Simulation summary

When Ga2Zn13O16 (R-3m) is calculated with DFT (r2SCAN), the conventional cell volume (hexagonal axes, 93 atoms) is 926.3 Å³ and the volume per atom is 9.960 Å³.
When AgCu2Nb (P4/mmm) is calculated with hybrid DFT (HSE06), the conventional cell volume (4 atoms) is 59.81 Å³.
When Ba2MgBi2 (Cmc21) is calculated with DFT (PBEsol), the conventional cell volume is 777.5 Å³ and the number of atoms in the cell is 20.
We ran DFT (r2SCAN) on Cd2AuRh (P4/mmm) and found that its conventional cell volume is 69.08 Å³, its number of atoms in the cell is 4 and its volume per atom is 17.27 Å³.
When GeP (R3m) is calculated with r²SCAN+rVV10, the conventional cell volume (hexagonal axes, 12 atoms) is 263.0 Å³.
When Al19Fe5Y3 (Cmcm) is calculated with DFT (r2SCAN), the conventional cell volume is 1773 Å³ and the number of formula units Z is 4.
We ran DFT (PBE) on Hg2SeTe (P3m1) and found that its conventional cell volume is 135.5 Å³ and its number of formula units Z is 1.
When rhombohedral CsGeBr3 (R3m) is calculated with PBE+D3, the conventional cell volume (hexagonal axes) is 537.5 Å³ and the number of atoms in the cell is 15.
We ran PET-OMAD-S (machine-learned potential) on hexagonal close-packed Li and found that its conventional cell volume is 40.51 Å³, its number of atoms in the cell is 2 and its volume per atom is 20.25 Å³.
We ran rev-vdW-DF2 on BS (P-3m1) and found that its conventional cell volume (4 atoms) is 55.18 Å³ and its volume per atom is 13.79 Å³.
When Y2Ni4RuGa3 (P-4m2) is calculated with DFT (r2SCAN), the conventional cell volume (Z = 1) is 157.6 Å³ and the volume per atom is 15.76 Å³.
When BaNa4As2 (R-3m) is calculated with DFT (r2SCAN), the conventional cell volume (hexagonal axes) is 566.4 Å³, the number of atoms in the cell is 21 and the volume per atom is 26.97 Å³.